Simulation summary

Q: What does r²SCAN give for the (010) surface of Zr2TaC2 (C2/c)?
A: The workfunction is 2.64 eV.

Task: estimate the r2SCAN+rVV10 result for the (011) SbTe<sub>2</sub>Y<sub>3</sub> surface (Immm) (half a layer of Te termination above Y and Te).
Answer: workfunction 3.52 eV

Q: What does r²SCAN give for a (10-10) slab of In<sub>3</sub>PtSn<sub>2</sub>Y<sub>3</sub> (around 13 Å in thickness, indices relative to the ordered structure's axes, outermost Sn exchanged for Pb)?
A: The workfunction is 3.46 eV.

Q: What does HSE give for the (010) surface of Pd4Ni2Ge2Si (Amm2) (10.9 Å film)?
A: The workfunction is 4.57 eV.

Task: estimate the r²SCAN result for the (001) AuIn<sub>4</sub>PdSr<sub>2</sub> surface (Amm2) (Sr termination above 2 In and Pd).
Answer: workfunction 2.66 eV

Q: What does r²SCAN give for the (110) Heusler Ni<sub>2</sub>ScSn surface (Ni2ScSn termination above Ni2ScSn)?
A: The workfunction is 3.91 eV.

Q: What does r2SCAN+rVV10 give for the (110) surface of Ba12Ga3O4 (Im-3) (ending in half a plane of Ba over Ba)?
A: The workfunction is 2.19 eV.

Q: What does r²SCAN give for the (10-10) surface of LiErGe (P-62m) (ending in Li over Ge)?
A: The workfunction is 3.30 eV.